Computed values

When conduction electrons in corundum-type Mg4Ta2O9 is calculated with r2SCAN with spin–orbit coupling, the thermoelectric power at 300 K and a carrier density of 1e+18 cm⁻³ is -544 μV K⁻¹ and the thermoelectric power at 300 K and a carrier density of 1e+19 cm⁻³ is -348 μV K⁻¹.
When Mo2AlC MAX phase is calculated with DFT-r2SCAN, the plasma frequency is 5.00 eV, the Fermi-surface rms average of vF is 5.42 ×10⁵ m/s, the bulk resistivity × electron mean free path is 11.1 ×10⁻¹⁶ Ω m², the minimum plasma frequency is 3.35 eV, the maximum plasma frequency is 5.64 eV and the ρλ along the most favorable axis is 8.95 ×10⁻¹⁶ Ω m².